Task: estimate the DFT (r2SCAN) result for Y9C (space group P21/m).
Answer: conventional cell volume (Z = 2) 612.6 Å³ and volume per atom 30.63 Å³

Q: What does DFT (r2SCAN) give for Rb₃GaF₆ (space group No. 225)?
A: The conventional cell volume is 731.2 Å³ and the number of atoms in the cell is 40.

Q: What does r2SCAN+U+rVV10 give for Ag3NiCl8 (space group C2/m)?
A: The conventional cell volume (24 atoms) is 546.5 Å³.

Task: estimate the PET-MAD-S 1.6 (machine-learned potential) result for NaLi₃Po₄Se₄S₄ (space group No. 21).
Answer: conventional cell volume 772.0 Å³ and number of formula units Z 2

Q: What does DFT (r2SCAN) give for Ti₇Ga₃ (space group No. 12)?
A: The conventional cell volume (20 atoms) is 326.4 Å³.

Task: estimate the DFT (r2SCAN) result for Sr₃In₃Sn (space group No. 12).
Answer: conventional cell volume 941.4 Å³ and number of atoms in the cell 28

Q: What does SevenNet-0 (machine-learned potential) give for beryllium telluride (space group No. 136)?
A: The conventional cell volume is 190.7 Å³, the number of atoms in the cell is 8 and the volume per atom is 23.84 Å³.

Task: estimate the MACE-MPA-0 (machine-learned potential) result for GdZn2Al2 (space group Fmmm).
Answer: conventional cell volume (20 atoms) 377.2 Å³

Q: What does hybrid DFT (HSE06) give for tristrontium aluminate (space group No. 166)?
A: The conventional cell volume (hexagonal axes, 99 atoms) is 1520 Å³.

Q: What does r2SCAN+rVV10 give for PbRhH₂F₈ (space group No. 12)?
A: The conventional cell volume is 302.9 Å³ and the number of formula units Z is 2.

Task: estimate the DFT (r2SCAN) result for Al5PAsSb3 (space group R3m).
Answer: conventional cell volume (hexagonal axes, 30 atoms) 786.6 Å³

Task: estimate the AM05 result for potassium hydride (space group No. 225).
Answer: conventional cell volume 184.9 Å³ and number of atoms in the cell 8

Task: estimate the hybrid DFT (HSE06) result for Fr₂NbSeBr₅ (space group No. 107).
Answer: conventional cell volume 694.9 Å³ and number of atoms in the cell 18

Task: estimate the DFT (r2SCAN) result for CuAl2-type diiron boride.
Answer: conventional cell volume (12 atoms) 109.8 Å³ and volume per atom 9.150 Å³

Task: estimate the SevenNet-l3i5 (machine-learned potential) result for InScCu₂O₂Te₂ (space group No. 99).
Answer: conventional cell volume (Z = 1) 154.1 Å³ and volume per atom 19.27 Å³

Task: estimate the r2SCAN+rVV10 result for CuGa3P2Se2 (space group Fmm2).
Answer: conventional cell volume (32 atoms) 666.9 Å³